Q: What does HSE06 hybrid DFT give for a film of tetragonal AgAlSe2(103) on chalcopyrite CuAlTe2(103), lattice match 3 (remark: not checked against measurements)?
A: The VBO (film relative to the substrate) is -1.03 eV and the CBO (film relative to the substrate) is -0.83 eV.

Task: estimate the r²SCAN+rVV10 with HSE06 band edges result for a film of pyrochlore Ca2Ta2O7(110) on cubic BaF2(110).
Answer: VBO (film relative to the substrate) 3.29 eV and CBO (film relative to the substrate) -1.83 eV

Q: What does r²SCAN+rVV10 with HSE06 band edges give for F-43m ZnS(110) on R-3m Sr3V2O8(01-12)?
A: The VBO (film relative to the substrate) is 2.31 eV and the CBO (film relative to the substrate) is 0.477 eV.

Task: estimate the r²SCAN+rVV10 with HSE06 band edges result for a film of tetragonal Dy2O2Te(103) on tetragonal Bi2O2Te(103) (remark: 4f levels left out).
Answer: VBO (film relative to the substrate) -0.19 eV

Task: estimate the r²SCAN+rVV10 with HSE06 band edges result for a film of tetragonal ZnGeP2(101) on tetragonal ZnSiAs2(101), lattice match 2 (remark: not checked against measurements).
Answer: VBO (film relative to the substrate) -0.28 eV and CBO (film relative to the substrate) -0.11 eV

Task: estimate the r²SCAN+rVV10 with HSE06 band edges result for a film of tetragonal AgGaS2(110) on chalcopyrite MgGeP2(110).
Answer: VBO (film relative to the substrate) -0.400 eV and CBO (film relative to the substrate) -0.215 eV

Task: estimate the r²SCAN+rVV10 with HSE06 band edges result for a film of rock-salt NdN(100) on trigonal SrMg2As2(0001) (remark: 4f levels left out).
Answer: VBO (film relative to the substrate) -0.74 eV and CBO (film relative to the substrate) -2.11 eV

Q: What does r²SCAN+rVV10 with HSE06 band edges give for a film of monoclinic ZrSe3(001) on cubic InSb(110)?
A: The VBO (film relative to the substrate) is -0.13 eV and the CBO (film relative to the substrate) is 0.73 eV.

Task: estimate the r²SCAN+rVV10 with HSE06 band edges result for a film of hexagonal LaBr3(10-10) on tetragonal Cs2HgO2(101).
Answer: VBO (film relative to the substrate) -0.88 eV and CBO (film relative to the substrate) 0.12 eV

Task: estimate the r²SCAN+rVV10 with HSE06 band edges result for a film of rhombohedral KPrO2(10-14) on cubic SrTiO3(110) (remark: 4f levels left out).
Answer: VBO (film relative to the substrate) 1.17 eV and CBO (film relative to the substrate) 2.86 eV

Q: What does r²SCAN+rVV10 with HSE06 band edges give for Fm-3m KI(110) on P3221 SiO2(01-11), fit 2?
A: The VBO (film relative to the substrate) is 1.87 eV and the CBO (film relative to the substrate) is -1.28 eV.

Q: What does r²SCAN+rVV10 with HSE06 band edges give for a film of cubic LaAlO3(110) on cubic InSb(110)?
A: The VBO (film relative to the substrate) is -3.17 eV and the CBO (film relative to the substrate) is 1.61 eV.

Task: estimate the r²SCAN+rVV10 with HSE06 band edges result for Fm-3m BaO(100) on Fm-3m RbF(100).
Answer: VBO (film relative to the substrate) 3.85 eV and CBO (film relative to the substrate) -0.669 eV

Task: estimate the r²SCAN+rVV10 with HSE06 band edges result for a film of β-KBiS2(11-20) on rhombohedral YOF(0001).
Answer: VBO (film relative to the substrate) 2.13 eV and CBO (film relative to the substrate) -2.84 eV

Task: estimate the r²SCAN+rVV10 with HSE06 band edges result for Fdd2 Ba3P4(100) on Pnma SrIn2O4(100).
Answer: VBO (film relative to the substrate) 2.69 eV and CBO (film relative to the substrate) 0.28 eV

Q: What does r²SCAN+rVV10 with HSE06 band edges give for a film of rhombohedral CuAlO2(01-12) on anti-Ruddlesden-Popper Ca4P2O(001)?
A: The VBO (film relative to the substrate) is -1.61 eV and the CBO (film relative to the substrate) is -0.153 eV.

Task: estimate the r²SCAN+rVV10 with HSE06 band edges result for Cc Cu2SiS3(010) on R-3m GeSb2Te4(0001).
Answer: VBO (film relative to the substrate) -0.76 eV

Task: estimate the r²SCAN+rVV10 with HSE06 band edges result for P3121 Se(10-10) on I4/mmm Bi2O2Se(112).
Answer: VBO (film relative to the substrate) 0.0174 eV and CBO (film relative to the substrate) 0.644 eV

Task: estimate the r²SCAN+rVV10 with HSE06 band edges result for a film of orthorhombic TlI(010) on cubic BaSnO3(110).
Answer: VBO (film relative to the substrate) 1.85 eV

Q: What does r²SCAN+rVV10 with HSE06 band edges give for a film of tetragonal La2Pd2O5(110) on tetragonal MgF2(101)?
A: The VBO (film relative to the substrate) is 4.70 eV and the CBO (film relative to the substrate) is -2.07 eV.

Q: What does r²SCAN+rVV10 with HSE06 band edges give for a film of cubic ZnSe(110) on rhombohedral MgAl2Se4(0001), lattice match 2?
A: The VBO (film relative to the substrate) is -0.737 eV and the CBO (film relative to the substrate) is -0.353 eV.

Task: estimate the r²SCAN+rVV10 with HSE06 band edges result for Pnma TaVO5(010) on P63/mmc MoTe2(0001).
Answer: VBO (film relative to the substrate) -3.10 eV and CBO (film relative to the substrate) -0.809 eV

Q: What does r²SCAN+rVV10 with HSE06 band edges give for I-42m NiSi3P4(102) on Pbcn MgNb2O6(110), fit 2?
A: The VBO (film relative to the substrate) is 3.81 eV and the CBO (film relative to the substrate) is -0.456 eV.

Task: estimate the r²SCAN+rVV10 with HSE06 band edges result for a film of cubic NaCl(100) on orthorhombic BaSiN2(010), lattice match 2.
Answer: VBO (film relative to the substrate) -3.99 eV and CBO (film relative to the substrate) -1.44 eV

Task: estimate the r²SCAN+rVV10 with HSE06 band edges result for a film of tetragonal MnF2(110) on orthorhombic Si2CN4(100).
Answer: VBO (film relative to the substrate) -0.05 eV and CBO (film relative to the substrate) -1.00 eV

Measurements on the interface of MoTe2 with MoS2 find a valence band offset of 0.9 eV (in size, atomically thin van der Waals heterostructure, XPS and UV-Vis absorption) and a conduction band offset of 0.46 eV (in size, atomically thin van der Waals heterostructure, XPS and UV-Vis absorption).
Q: What does r²SCAN+rVV10 with HSE06 band edges give for a film of hexagonal MoS2(0001) on hexagonal MoTe2(0001)?
A: The VBO (film relative to the substrate) is -0.32 eV and the CBO (film relative to the substrate) is -0.08 eV.

Task: estimate the r²SCAN+rVV10 with HSE06 band edges result for a film of rhombohedral Ge4As2Te7(0001) on rhombohedral BaTiF6(11-20).
Answer: VBO (film relative to the substrate) 6.04 eV

Q: What does r²SCAN+rVV10 with HSE06 band edges give for a film of perovskite CaSnO3(001) on cubic BaSnO3(110)?
A: The VBO (film relative to the substrate) is -0.0264 eV and the CBO (film relative to the substrate) is 1.60 eV.

As measured, the interface of Ge with Si has a valence band offset of 0.17 eV (in size, disordered overlayer deposited at room temperature, same for both growth sequences) and a conduction band offset of 0.16 eV (Si's edge is the higher, average over several interfaces, amorphous or crystalline overlayers, photoemission).
Task: estimate the r²SCAN+rVV10 result for Fd-3m Ge(111) on Fd-3m Si(111) (remark: not checked against measurements).
Answer: VBO (film relative to the substrate) 0.76 eV and CBO (film relative to the substrate) 0.38 eV

Task: estimate the r²SCAN+rVV10 with HSE06 band edges result for F-43m CdTe(110) on Pnma La2TiO5(001).
Answer: VBO (film relative to the substrate) 1.62 eV and CBO (film relative to the substrate) -2.19 eV

Q: What does r²SCAN+rVV10 with HSE06 band edges give for a film of rhombohedral KErTe2(10-14) on tetragonal GeO2(100) (remark: 4f levels left out)?
A: The VBO (film relative to the substrate) is 3.47 eV and the CBO (film relative to the substrate) is 1.36 eV.

Task: estimate the r²SCAN+rVV10 with HSE06 band edges result for P-3m1 TiS2(0001) on P42/mnm SnO2(101).
Answer: VBO (film relative to the substrate) 1.89 eV and CBO (film relative to the substrate) -0.345 eV